Simulation summary

PdGeSb [P21/c, no. 14], (100) facet
functional: r²SCAN
remark: on (100), S next to Sb, H to Pd
kinetic barrier to dissociation of surface-bound H2S with the r2SCAN meta-GGA: 0.52 eV
kinetic barrier to dissociative adsorption of H2S gas with the r2SCAN meta-GGA: 0.15 eV
r²SCAN transition state energy for dissociative chemisorption of H2S: 0.152 eV